Simulation summary

| Crystal | Space group | Method | Volume of the conventional unit cell (Z = 1) [Å³] |
|---|---|---|---|
| triclinic Fe$_3$As$_2$O$_8$ | P-1 | r²SCAN | 162.7 |